At the GFN1-xTB (tight binding) level, R8 Ge shows a volume of the conventional unit cell (hexagonal axes) of 538.2 Å³, a number of atoms in the cell of 24 and a volume per atom of 22.43 Å³.